Na2AgAuF4 (sodium silver gold fluoride) (Pm) | r2SCAN meta-GGA | speed of sound (shear waves, polycrystal): 1.739 km/s | elastic Debye temperature θ_D: 243.6 K
Ba4Cu8Te5Se3 (Pm) | MACE-MPA-0 (machine-learned potential) | speed of sound (shear waves, polycrystal): 1.768 km/s | elastic Debye temperature θ_D: 201.5 K
CsCaBiBr6 (cesium calcium bismuth bromide) (P-31c) | PET-OMAD-S (machine-learned potential) | speed of sound (shear waves, polycrystal): 0.769 km/s | elastic Debye temperature θ_D: 74.29 K
Sr-Eu-Al compound Sr2EuAl (P4mm) | HISS | speed of sound (shear waves, polycrystal): 1.969 km/s | elastic Debye temperature θ_D: 185.6 K
Ga6AlN7 (gallium aluminum nitride) (R3m) | DFT (PBEsol) | speed of sound (shear waves, polycrystal): 4.327 km/s | elastic Debye temperature θ_D: 639.2 K
Al5NAs2PSb (Cm) | SevenNet-l3i5 (machine-learned potential) | speed of sound (shear waves, polycrystal): 2.880 km/s | elastic Debye temperature θ_D: 349.0 K
SiGeS4 (C2) | MACE-MPA-0 (machine-learned potential) | speed of sound (shear waves, polycrystal): 2.438 km/s | elastic Debye temperature θ_D: 277.1 K
Ni-In-Sn compound Ni10InSn5 (Immm) | DFT (PBEsol) | speed of sound (shear waves, polycrystal): 2.120 km/s | elastic Debye temperature θ_D: 296.3 K
Cu2Ga2TeS3 (C2) | PET-MAD-S 1.6 (machine-learned potential) | speed of sound (shear waves, polycrystal): 2.500 km/s | elastic Debye temperature θ_D: 303.7 K
BaSr3S4 (barium strontium sulfide) (Cmmm) | DFT (PBEsol) | speed of sound (shear waves, polycrystal): 2.840 km/s | elastic Debye temperature θ_D: 309.3 K
Cd5STe2Se2 (P1) | Stillinger-Weber (force field) | speed of sound (shear waves, polycrystal): 2.174 km/s | elastic Debye temperature θ_D: 233.3 K
PdSnSe4 (P21/c) | rVV10 | speed of sound (shear waves, polycrystal): 1.424 km/s | elastic Debye temperature θ_D: 163.7 K
BaSe2Te (Cc) | r2SCAN meta-GGA (remark: doubtful: it relaxed to a cell whose proportions differ from the given one's by over 8%) | speed of sound (shear waves, polycrystal): 1.349 km/s | elastic Debye temperature θ_D: 133.3 K
W-Co compound WCo4 (I4/m) | DFT (PBEsol) | speed of sound (shear waves, polycrystal): 3.162 km/s | elastic Debye temperature θ_D: 470.5 K
EuVNiAs2 (I-4m2) | r2SCAN meta-GGA | speed of sound (shear waves, polycrystal): 2.155 km/s | elastic Debye temperature θ_D: 269.0 K
In6GaP7 (indium gallium phosphide) (R3m) | DFT (PBEsol) | speed of sound (shear waves, polycrystal): 2.683 km/s | elastic Debye temperature θ_D: 306.2 K